Simulation summary

crystal  space group  theory  remark  electron mass in HSE06, in the heaviest direction [mₑ]  least vertical distance from the electrons' band to the next, near its edge, in HSE06 [eV]
Ca2ZnN2  I4/mmm  hybrid DFT (HSE06)  or more  50  3.00